{"compound": "Fe₂TlS₂(150) slab", "space_group": "Cmcm", "system": "outermost layer S, subsurface TlFe₂", "method": "DFT (r2SCAN)", "calculated band gap at the surface [eV]": 0.00}
{"compound": "MnY₂Se₄(111) slab", "space_group": "Fd3̄m", "system": "outermost layer a half-occupied layer of Y, subsurface Mn", "method": "r2SCAN+rVV10", "calculated band gap at the surface [eV]": 1.06}
{"compound": "Ta₂Sr₂O₇(110) slab", "space_group": "Cmcm", "system": "outermost layer SrO, subsurface O", "method": "DFT (r2SCAN)", "calculated band gap at the surface [eV]": 2.94}
{"compound": "HfCaSi₂O₇(001) slab", "space_group": "C2", "system": "outermost layer a half-occupied layer of O, subsurface Si", "method": "DFT (r2SCAN)", "calculated band gap at the surface [eV]": 2.12}
{"compound": "NbCu₃SeS₃(112̄0) slab", "space_group": "R3m", "system": "outermost layer a half-occupied layer of Cu₂S₂, subsurface CuNbSeS", "method": "DFT (r2SCAN)", "calculated band gap at the surface [eV]": 1.57}